Simulation summary

FeNi3B2 (Fmm2); r2SCAN; imaginary part of the interband dielectric function at 0.5 eV: 70; imaginary part of the interband dielectric function at 0.75 eV: 47; imaginary part of the interband dielectric function at 1 eV: 34; imaginary part of the interband dielectric function at 1.25 eV: 27; imaginary part of the interband dielectric function at 1.5 eV: 26; imaginary part of the interband dielectric function at 2 eV: 22